Compound; Symmetry; Theory; Magnetic moment [μB per formula unit]
D03 Fe3Si; -; LDA; 4.82
KNaMoO4; Cmcm; r2SCAN; 0.00